Computed values

- Na(110) on BaO(001) (rock salt structure): r2SCAN+rVV10 (remark: this method failed a lab check: a work of adhesion's change between two substrates) work of separation 0.29 J/m², work of adhesion (at most twice the metal's surface energy) 0.29 J/m², contact angle 85 degrees
- NaCl(110) (Fm-3m)/SrF2(111) (Fm-3m) interface, coincidence cell 3: r2SCAN+rVV10 work of separation 0.357 J/m², shortest distance across 2.28 Å, interface dipole 0.483 eV
- R-3m Bi2Se3(0001) on R-3m Bi2GeTe4(0001): r2SCAN+rVV10 work of separation 0.319 J/m², shortest distance across 3.74 Å
- CuBS2(110) (I-42d)/CuInSe2(110) (I-42d) interface: r2SCAN+rVV10 work of separation 0.328 J/m², shortest distance across 2.54 Å, interface dipole -0.412 eV
- Fm-3m NbN(100) on I4/mmm In(001): r2SCAN+rVV10 work of separation 1.16 J/m², shortest distance across 2.48 Å, contact potential -0.875 eV
- Co(0001) (P6_3/mmc)/PbF2(111) (Fm-3m) interface: r2SCAN+rVV10 (remark: this method failed a lab check: work of separation) work of separation 0.894 J/m²
- Bi2TeO5(100) (Aem2)/Ge(100) (Fd-3m) interface: r2SCAN+rVV10 work of separation 0.764 J/m², shortest distance across 1.93 Å, interface dipole -1.59 eV
- Y6WO12(10-11) (R-3)/BN(0001) (P6_3/mmc) interface: r2SCAN+rVV10 work of separation 0.83 J/m², shortest distance across 1.49 Å, interface dipole -1.41 eV